{"compound": "K₂Mg(SeO₃)₂", "space_group": "R-3m", "method": "DFT-HSE06", "calculated minimum vertical gap between the valence and conduction bands [eV]": 6.10, "calculated band gap with SOC [eV]": 6.08}
{"compound": "MgCoPd₂B", "space_group": "P4/mmm", "method": "DFT-PBEsol", "remark": "without LO-TO splitting", "highest-frequency Γ mode without LO–TO splitting [cm⁻¹]": 612}
{"compound": "MgV₂Ir₃", "space_group": "P4/mmm", "method": "SevenNet-0 (machine-learned potential)", "remark": "without LO-TO splitting", "highest-frequency Γ mode without LO–TO splitting [cm⁻¹]": 303}
{"compound": "Ag₄Au₄In", "space_group": "I4/mmm", "method": "DFT-r2SCAN", "absorption cross section per unit volume of a small sphere in water from 400 to 700 nm [μm²/μm³]": 30, "absorption cross section per unit volume of a small sphere in water from 700 to 1350 nm [μm²/μm³]": 1.2}
{"compound": "Mg3BN3", "space_group": "P4/mmm", "system": "+1% uniaxial strain along [001]", "method": "DFT-PBEsol", "elastic strain energy [meV atom⁻¹]": 0.720, "σ (uniaxial, tension positive) [GPa]": 2.460}
{"compound": "SrThV₂O₈", "space_group": "I-4m2", "method": "DFT-r2SCAN", "11 component of the elastic stiffness tensor in Voigt notation [GPa]": 209, "12 component of the elastic stiffness tensor in Voigt notation [GPa]": 39.1, "13 component of the elastic stiffness tensor in Voigt notation [GPa]": 72.8, "33 component of the elastic stiffness tensor in Voigt notation [GPa]": 314, "44 component of the elastic stiffness tensor in Voigt notation [GPa]": 36.7, "66 component of the elastic stiffness tensor in Voigt notation [GPa]": 7.7}
{"compound": "Y₃Pd₂In₂", "space_group": "Cmmm", "method": "DFT-r2SCAN", "magnetization M [μ_B/atom]": 0.02}
{"compound": "C₄H₃₂Ca₃O₂₆P₂", "space_group": "P-1", "method": "DFT-HSE06", "calculated minimum vertical gap between the valence and conduction bands [eV]": 6.78, "calculated band gap with SOC [eV]": 6.72}
{"compound": "HfSnSe₄", "space_group": "P2/m", "method": "r2SCAN+rVV10", "44 component of the elastic stiffness tensor in Voigt notation [GPa]": 9.8, "55 component of the elastic stiffness tensor in Voigt notation [GPa]": 8.9, "66 component of the elastic stiffness tensor in Voigt notation [GPa]": 32.1, "15 component of the elastic stiffness tensor in Voigt notation [GPa]": -2.2, "25 component of the elastic stiffness tensor in Voigt notation [GPa]": 3.1, "35 component of the elastic stiffness tensor in Voigt notation [GPa]": 0.1}
{"compound": "La₂ScIn₂", "space_group": "C2/m", "method": "DFT-r2SCAN", "plasma frequency [eV]": 1.37, "r.m.s. Fermi speed [×10⁵ m/s]": 1.88, "bulk resistivity × electron mean free path [×10⁻¹⁶ Ω m²]": 53.3, "minimum unscreened plasma frequency [eV]": 1.03, "max. plasma freq. [eV]": 1.69, "resistivity–mean free path product along the best axis [×10⁻¹⁶ Ω m²]": 34.6}
{"compound": "Ta₆SnSb", "space_group": "Pm-3", "method": "DFT-r2SCAN", "⟨q_Bader⟩(Ta) [e]": 0.32, "⟨q_Bader⟩(Sn) [e]": -0.86, "⟨q_Bader⟩(Sb) [e]": -1.09}
{"compound": "hexagonal elpasolite Cs₂NaGaF₆", "method": "DFT-r2SCAN", "11 component of the elastic stiffness tensor in Voigt notation [GPa]": 67.2, "12 component of the elastic stiffness tensor in Voigt notation [GPa]": 26.6, "13 component of the elastic stiffness tensor in Voigt notation [GPa]": 24.6, "33 component of the elastic stiffness tensor in Voigt notation [GPa]": 71.8, "44 component of the elastic stiffness tensor in Voigt notation [GPa]": 18.9, "14 component of the elastic stiffness tensor in Voigt notation [GPa]": -2.4}